Simulation summary

## KAuSn2 (space group I-42m)
r²SCAN+rVV10 results
cell volume per atom: 36.3 Å^3/atom